First-principles data

[DFT (PBE)] Sr2ZrTiO6 (I4/m): unit cell volume (20 atoms) = 262.4 Å³, volume per atom = 13.12 Å³
[r2SCAN+rVV10] Ag6Sn3Ge3Si4P12 (Cm): unit cell volume = 1112 Å³, number of formula units Z = 2
[DFT (PBEsol)] tantalum tungsten carbide (Ta3W2C5) (Immm): unit cell volume (20 atoms) = 213.0 Å³
[PET-MAD-S 1.6 (machine-learned potential)] indium gallium nitride (InGaN2) (P3m1): unit cell volume = 53.76 Å³, number of formula units Z = 1
[rev-vdW-DF2] As2S2O (C2) (remark: doubtful): unit cell volume (Z = 2) = 234.3 Å³
[r2SCAN+D3(BJ)] GeH3BCl5NSi (P21/m): unit cell volume = 475.4 Å³, number of atoms in the cell = 24
[r2SCAN meta-GGA] CaAsOF5 (P1): unit cell volume (8 atoms) = 108.3 Å³, volume per atom = 13.54 Å³
[PET-OMat-S (machine-learned potential)] Co3IrNi intermetallic (Cm): unit cell volume (10 atoms) = 116.7 Å³, volume per atom = 11.67 Å³
[PET-MAD-S 1.6 (machine-learned potential)] Ta2WMo (P4mm): unit cell volume (4 atoms) = 67.57 Å³, volume per atom = 16.89 Å³
[SevenNet-0+D3(BJ) (machine-learned potential)] GeSi3O8 (P3): unit cell volume = 193.3 Å³, number of formula units Z = 1, volume per atom = 16.11 Å³
[r2SCAN+rVV10+SOC] MgZn3S4 (C2/m): unit cell volume = 262.5 Å³, number of atoms in the cell = 16, volume per atom = 16.41 Å³
[DFT (PBEsol)] Co2RuAl3 (P-3m1): unit cell volume = 71.66 Å³, number of formula units Z = 1